Cs₄CrPtF₁₂ (R3̄m) by PW91 (remark: another spin order may be lower) → magnetic moment per formula unit 2.00 μB
In₃S₄ (I4̄3m) by r²SCAN → net magnetic moment 0.00 μB/formula unit
Sm₂MnO₄ (I4/mmm) by r²SCAN+U (remark: 4f moments left out) → net magnetic moment 0.00 μB/formula unit
ZrNbNi₂Ge₄ (P4mm) by optB88-vdW → total magnetization 0.10 μB per formula unit
ZnRhF6 (R-3) by PBEsol → net moment 1.00 μB/formula unit
millerite (nickel monosulfide) by r²SCAN → total magnetic moment 0.00 μB/formula unit
BaCr₂O₅ (Pmmn) by LDA → total spin moment 0.00 μB/formula unit
cotunnite-type europium difluoride by r²SCAN (remark: the magnetic order is undecided) → magnetic moment 7.00 μB/formula unit